crystal, space group, method, result
CdV2O6, C2/m, SevenNet-0 (machine-learned potential), unit cell volume (18 atoms) 265.1 Å³; volume per atom 14.73 Å³
Gd3FeO6, Cmc2_1, r²SCAN+U, unit cell volume 556.4 Å³; number of atoms in the cell 40; volume per atom 13.91 Å³
BaPt4Al, F-43m, r²SCAN, cell volume V (Z = 4) 460.9 Å³; volume per atom 19.20 Å³
Y3AlTe6, R-3, MACE-MPA-0 (machine-learned potential), volume of the unit cell (hexagonal axes) 997.7 Å³; number of atoms in the cell 30
Ta2W3, Fmmm, PET-OMat-S (machine-learned potential), conventional cell volume (20 atoms) 338.2 Å³
LaO, I-43m, GGA-PBEsol, unit cell volume 405.2 Å³; number of atoms in the cell 16
In3AlP4, P-4m2, WC, unit cell volume (8 atoms) 191.7 Å³
La3ZnCdSn2, Imm2, MACE-MPA-0 (machine-learned potential), conventional cell volume (Z = 2) 420.2 Å³
fergusonite YNbO4, C2/c, GGA-PBEsol, volume of the conventional unit cell 289.9 Å³; number of atoms in the cell 24
Au4InSn5, Immm, r²SCAN, volume of the unit cell 511.0 Å³; number of atoms in the cell 20; volume per atom 25.55 Å³
Nb4TlS2, I4/mmm, r²SCAN, volume of the conventional unit cell 275.5 Å³; number of atoms in the cell 14
chalcopyrite CuInS2, -, DFT-LDA, unit cell volume 321.1 Å³; number of formula units Z 4
Pb3S2Br2, C2/m, DFT-LDA, unit cell volume 413.4 Å³; number of formula units Z 2
Er7Au2Te2, Imm2, GGA-PBE, volume of the conventional unit cell 601.5 Å³; number of formula units Z 2
BaSr2Lu4O9, R3, GGA-PBEsol, cell volume V (hexagonal axes) 738.1 Å³; number of formula units Z 3
Ti2IrAl5, C2/m, GGA-PBEsol, volume of the conventional unit cell 243.0 Å³; number of formula units Z 2
WMoSe4, Pm, HSE06+D3, cell volume (24 atoms) 486.1 Å³
Ga2Ge2O7, P21/c, MACE-MPA-0 (machine-learned potential), cell volume (Z = 2) 273.2 Å³
BaSrY2S5, Pnnm, r²SCAN, unit cell volume (36 atoms) 952.6 Å³
LaYO3, P-6m2, optB88-vdW, cell volume 103.7 Å³; number of formula units Z 1
Cs2SrBr4, I4/mmm, r²SCAN+rVV10, cell volume 619.2 Å³; number of formula units Z 2; volume per atom 44.23 Å³
Cu2SiS4, I-42m, r²SCAN, unit cell volume 264.9 Å³; number of formula units Z 2
CsIr2SbAs, P4/nmm, r²SCAN, cell volume V (Z = 2) 260.5 Å³; volume per atom 26.05 Å³
Ti2IrB2, P4/mbm, TPSS, conventional cell volume (Z = 2) 110.3 Å³; volume per atom 11.03 Å³
γ-TiAl, -, r²SCAN, volume of the unit cell (2 atoms) 32.11 Å³; volume per atom 16.06 Å³
MnFeCo3Ni3, P-4m2, SevenNet-l3i5 (machine-learned potential), cell volume 88.06 Å³; number of atoms in the cell 8
infinite-layer SrCuO2, P4/mmm, r²SCAN+U, unit-cell volume 52.84 Å³; number of atoms in the cell 4
Mg3CdZn2O6, P3m1, SevenNet-l3i5 (machine-learned potential), unit cell volume 156.5 Å³; number of formula units Z 1
Ta7Co4B7Te2, Cm, r²SCAN+rVV10, unit cell volume (Z = 2) 524.8 Å³
Ta3NbCo8, P3m1, GGA-PBEsol, unit-cell volume (12 atoms) 146.1 Å³
Ag2TaAsO6, P-1, SevenNet-l3i5 (machine-learned potential), cell volume (20 atoms) 305.6 Å³; volume per atom 15.28 Å³
berndtite (SnS2), P-3m1, r²SCAN+rVV10, volume of the unit cell (Z = 1) 69.10 Å³